## Mg7Tl5 [Cmmm], (010) surface
r2SCAN+rVV10 results
E_surf: 0.67 J m⁻²

## PbGeSi3 [C2/m, #12]
LDA results
N(E) within ~0.2 eV of EF: 0.054 states/eV per atom

## GeSe [Pnma], on the lattice of SnSe
rVV10 results
Γ-point frequency of the computational cell's topmost phonon branch: 213.2 cm⁻¹

## SrIn [Fdd2, #43], (111)-oriented surface, top layer Sr, then Sr and 2 In and, on the other side, top layer In, then Sr and In
r2SCAN results
average surface energy: 0.58 J m⁻²
mean direction-averaged surface stress (tensile positive): 0.5 N/m

## Ga2AlBP4 [Amm2]
HSE06 results
formation enthalpy: -0.37 eV atom⁻¹

## SrMn2(P2O7)2 [P-1, #2]
r2SCAN+U shifted to the HSE06 gap results
n(589 nm) at 42° from the b axis: 1.68
index of refraction at 55° to the a-axis for a wavelength of 589 nm: 1.76
index of refraction at 45° to the a-axis for a wavelength of 589 nm: 1.82

## MgCd3Te2Se2 [Cmm2]
PBEsol results
hole effective mass mh* harmonically averaged over directions: 0.216 m₀
VRH shear modulus G: 13.92 GPa
Young's modulus (Voigt–Reuss–Hill average): 37.81 GPa
Γ-point frequency of the computational cell's topmost phonon branch: 271.2 cm⁻¹
energy relative to the composition-weighted average of MgCd3Te4 and MgCd3Se4 in their P-43m forms: 13.72 meV atom⁻¹
Poisson's ratio from the Hill-averaged bulk and shear moduli: 0.358

## Cs2GeO3 [P21/c, #14]
r2SCAN results
mh at 31° to the (100) plane normal: 32 m₀

## EuZnAsH [P3m1, #156]
HSE06 results
theoretical smallest direct gap: 1.38 eV

## KHC3O2 [P21/c, #14], n-type conduction
HSE06+SOC results
remark: The electrons are so heavy that they may hop rather than move in bands, which the calculation assumes
thermoelectric power (TEP) at 600 K with doping of 1e+18 per cubic centimetre: -776 μV K⁻¹
thermoelectric power (TEP) at 600 K with doping of 1e+19 per cubic centimetre: -578 μV K⁻¹
thermoelectric power (TEP) at 600 K with doping of 1e+20 per cubic centimetre: -378 μV K⁻¹
thermoelectric power (TEP) at 600 K with doping of 1e+21 per cubic centimetre: -175 μV K⁻¹

## Sc2Mn2CSi2 [I4/mmm], (100) surface, 7.5 Å film
r2SCAN+rVV10 results
theoretical energy gap: 0.00 eV

## Fe3Si [Fm-3m], -2.4% uniaxial strain along [110]
r2SCAN results
remark: without LO-TO splitting
highest optical phonon frequency at Γ: 368 cm⁻¹

## ZrTi2As [Cmcm]
r2SCAN results
avg. Im ε_inter for λ from 800 to 2500 nm: 33

## KHgBr2Cl [P21/m]
r2SCAN+rVV10 shifted to the HSE06 gap results
lowest photon energy with direct absorption coefficient α_dir ≥ 1 μm⁻¹: 3.65 eV
theoretical absorption onset energy minus bandgap: 0.30 eV
lowest photon energy with direct absorption coefficient α_dir ≥ 10 μm⁻¹: 4.24 eV
absorption coefficient at 589 nm from direct transitions: 0.00 per μm
ideal solar cell efficiency for a 0.5 μm thick absorber with direct absorption only: 0.6 %

## Mg2CuAu9 [P4/mmm, #123]
r2SCAN results
atomic volume: 16.9 A^3/atom

## Ti3VSi4 [Pmmm]
PET-OMat-S (machine-learned potential) results
softest optical mode frequency at q = 0 (negative if unstable): -49.88 cm⁻¹

## coesite (SiO2), (13-1)-oriented surface
r2SCAN results
E_surf: 2.09 J m⁻²
lab value: SiO2 (amorphous): mean surface energy 0.27 J/m² (surface enthalpy)

## Sr4PdCuZn2 [P-6m2, #187]
rVV10 results
formation enthalpy: -0.33 eV atom⁻¹

## AlSiP [R3m, #160], n-type conduction
r2SCAN+SOC results
(S²σ/τ)_max at T = 300 K: 28 ×10¹⁰ W/(m K² s)
(S²σ/τ)_max at T = 600 K: 66 ×10¹⁰ W/(m K² s)
(S²σ/τ)_max at T = 900 K: 99 ×10¹⁰ W/(m K² s)

## substitutional P at the SiO2/Si(001) interface, Si site, rough interface model, incorporated dose: 1.69x10^14 at/cm2
r2SCAN results
remark: another sort of site lies lower; a nearly equal site gives another shift; energies inside the oxide are probably several eV too high; an idealized interface; this method failed its lab check
energy for Si-site substitution in the SiO2 interior with respect to the main interfacial site: 5.03 eV
energy for O-site substitution in the SiO2 interior with respect to the main interfacial site: 1.30 eV

## K3PuSi2O7 [Cmcm]
r2SCAN results
valence-band separation Ev1 − Ev2 within the VBM spin channel: 0.00 eV

## picotpaulite (Fe2TlS3)
MACE-MPA-0 (machine-learned potential) results
remark: doubtful: it relaxed to a cell whose proportions differ from the given one's by over 8%
formation enthalpy: -0.42 eV atom⁻¹

## TaPd4In [C2/m, #12]
r2SCAN results
DOS at EF: 0.54 per eV per atom

## Rb2LiRhCl6 [P-3m1, #164]
r2SCAN+rVV10 results
density-of-states mass of conduction electrons: 4.6 m₀
CB effective density of states at 300 K: 2.5e+20 cm^-3
spacing of the two lowest CBs: 0.32 eV
effective mass of holes: 3.8 m₀
density of states effective mass of holes: 7.5 m₀
NV (300 K): 5.1e+20 cm^-3